DFT results

Formula, Space group, Case, Functional, Cleavage energy [J/m2]
boron phosphide, "P-6m2, no. 187", "two-dimensional structure, 1 layer thick", rev-vdW-DF2, 0.35